First-principles data

According to PBEsol, Li3Ag [Pm-3m] (remark: doubtful: the cell and its end members may not have kept one structure) has a mixing enthalpy (reference states: Li and Ag, both in space group Fm-3m) of -107.7 meV per atom.